First-principles data

GaN, magnesium–lithium complex (Mg_Ga–Li_i) by HSE06 => net spin moment (charge 0) 0 μB